Calculated properties

With BLYP, we obtain for La2OsRhSi4 (lanthanum osmium rhodium silicide) (#38) (+2% uniaxial strain along [100]) a density of states within about 0.2 eV of the Fermi energy of 0.454 states/eV per atom.

Calculations on intermetallic InMgBi (#216) (at 3 GPa) with WC yield a density of states within about 0.2 eV of the Fermi energy of 0.293 states/eV per atom and a mean Fermi velocity ⟨vF⟩ of 7.135 10⁵ m/s.